DFT results

Q: What does DFT-r2SCAN give for BaSn2 in #164 (remark: metallic, and in good metals electrons carry most of the heat)?
A: The B/G is 1.67, the P-wave velocity VP is 3.39 km s⁻¹, the vt is 1.96 km s⁻¹, the mean acoustic wave velocity is 2.17 km s⁻¹, the θD is 196 K and the κ_min is 0.37 W/m-K.

Q: What does DFT-r2SCAN give for CsTlF3 in Fm-3m?
A: The B/G is 2.99, the P-wave velocity VP is 2.96 km s⁻¹, the vt is 1.42 km s⁻¹, the mean acoustic wave velocity is 1.60 km s⁻¹, the θD is 170 K and the κ_min is 0.41 W/m-K.

Task: estimate the r2SCAN+rVV10 result for C6H11Cd2Cl5N2O3 in #2.
Answer: B/G 2.37, P-wave velocity VP 3.33 km s⁻¹, vt 1.73 km s⁻¹, mean acoustic wave velocity 1.94 km s⁻¹, θD 247 K and κ_min 0.70 W/m-K

Q: What does DFT-r2SCAN give for Y3Rh9Ga3Si2 in P-62m (remark: metallic, and in good metals electrons carry most of the heat)?
A: The B/G is 2.75, the P-wave velocity VP is 5.28 km s⁻¹, the vt is 2.62 km s⁻¹, the mean acoustic wave velocity is 2.94 km s⁻¹, the θD is 349 K and the κ_min is 0.93 W/m-K.